r2SCAN predicts that Y$_{16}$MgRu$_{15}$O$_{48}$ (yttrium magnesium ruthenium oxide) (P$\bar{1}$, no. 2) has a unit cell volume of 914.4 Å³, a number of atoms in the cell of 80 and a volume per atom of 11.43 Å³. r2SCAN predicts that the Yb-Au-Bi compound YbAuBi (F$\bar{4}$3m, no. 216) has a unit cell volume (12 atoms) of 324.8 Å³ and a volume per atom of 27.07 Å³. r2SCAN predicts that TaRh$_3$Ge$_3$ (tantalum rhodium germanide) (Pnma, no. 62) has a volume of the conventional unit cell (Z = 4) of 430.6 Å³. r2SCAN gives LiCrSe$_2$ (lithium chromium selenide) (R3m, no. 160) a unit cell volume (hexagonal axes, 12 atoms) of 241.6 Å³.